Computed values

r²SCAN+rVV10 run on C18H16Cl2N2O10 (P-1, No. 2) finished: elastic modulus c45 = -2.9 GPa, elastic modulus c46 = 3.4 GPa, elastic modulus c56 = -1.6 GPa
r²SCAN+rVV10 run on Tl2ZrS3 (P21/m) finished: elastic modulus c44 = 23.3 GPa, elastic modulus c55 = 24.4 GPa, elastic modulus c66 = 15.6 GPa, elastic modulus c15 = 6.1 GPa, elastic modulus c25 = -10.3 GPa, elastic modulus c35 = 4.2 GPa
DFT (r2SCAN) run on Pd8Sb2As (C2/m, No. 12) finished: elastic modulus c46 = 2.2 GPa
DFT (r2SCAN) run on SrPtAuAl5 (Imm2, No. 44) finished: elastic modulus c11 = 160 GPa, elastic modulus c12 = 62.4 GPa, elastic modulus c13 = 40.4 GPa, elastic modulus c22 = 168 GPa, elastic modulus c23 = 56.3 GPa, elastic modulus c33 = 164 GPa
DFT (r2SCAN) run on Zr3Fe3CuGe2 (P-62m, No. 189) finished: elastic modulus c11 = 224 GPa, elastic modulus c12 = 77.1 GPa, elastic modulus c13 = 109 GPa, elastic modulus c33 = 192 GPa, elastic modulus c44 = 97.9 GPa
DFT (r2SCAN) run on Ti3Se (Cmcm, No. 63) finished: elastic modulus c11 = 220 GPa, elastic modulus c12 = 63.6 GPa, elastic modulus c13 = 111 GPa, elastic modulus c22 = 248 GPa, elastic modulus c23 = 94.4 GPa, elastic modulus c33 = 213 GPa
r²SCAN+rVV10 run on Sn4As3Se (C2/m, No. 12) finished: elastic modulus c46 = -5.8 GPa
DFT (r2SCAN) run on ScNi2Zn3 (P6/mmm) finished: elastic modulus c11 = 198 GPa, elastic modulus c12 = 86.6 GPa, elastic modulus c13 = 88.5 GPa, elastic modulus c33 = 242 GPa, elastic modulus c44 = 55.5 GPa
DFT (r2SCAN) run on La4Ni2Sn5 (C2/m, No. 12) finished: elastic modulus c11 = 99.6 GPa, elastic modulus c12 = 38.1 GPa, elastic modulus c13 = 47.2 GPa, elastic modulus c22 = 116 GPa, elastic modulus c23 = 57.5 GPa, elastic modulus c33 = 114 GPa
r²SCAN+U run on NaTi2Cl6 (C2/m) finished: elastic modulus c11 = 56.5 GPa, elastic modulus c12 = 20.9 GPa, elastic modulus c13 = 15.6 GPa, elastic modulus c22 = 59.2 GPa, elastic modulus c23 = 15.3 GPa, elastic modulus c33 = 28.7 GPa
DFT (r2SCAN) run on Y7Ru2Te2 (Imm2, No. 44) finished: elastic modulus c11 = 116 GPa, elastic modulus c12 = 40.9 GPa, elastic modulus c13 = 53.1 GPa, elastic modulus c22 = 101 GPa, elastic modulus c23 = 41.9 GPa, elastic modulus c33 = 95.8 GPa
r²SCAN+rVV10 run on Ba2SnSbP (P21/m, No. 11) (remark: elastically unstable) finished: elastic modulus c44 = 3.6 GPa, elastic modulus c55 = 9.3 GPa, elastic modulus c66 = 6.7 GPa, elastic modulus c15 = -5.8 GPa, elastic modulus c25 = 2.3 GPa, elastic modulus c35 = 6.1 GPa
DFT (r2SCAN) run on ScNi3Al9 (R32, No. 155) finished: elastic modulus c11 = 237 GPa, elastic modulus c12 = 63.8 GPa, elastic modulus c13 = 50.7 GPa, elastic modulus c33 = 246 GPa, elastic modulus c44 = 84.3 GPa, elastic modulus c14 = 0.2 GPa
r²SCAN+rVV10 run on C4H18N2O9P2Zn (P-1, No. 2) finished: elastic modulus c44 = 5.3 GPa, elastic modulus c55 = 10.8 GPa, elastic modulus c66 = 14.4 GPa, elastic modulus c14 = 0.7 GPa, elastic modulus c15 = -0.3 GPa, elastic modulus c16 = 3.8 GPa
DFT (r2SCAN) run on LaRhGe (P21/c, No. 14) finished: elastic modulus c46 = -4.7 GPa
r²SCAN+U run on ZnFe4F12 (C2/m, No. 12) finished: elastic modulus c44 = 35.2 GPa, elastic modulus c55 = 56.6 GPa, elastic modulus c66 = 28.8 GPa, elastic modulus c15 = -13.6 GPa, elastic modulus c25 = 3.0 GPa, elastic modulus c35 = -24.1 GPa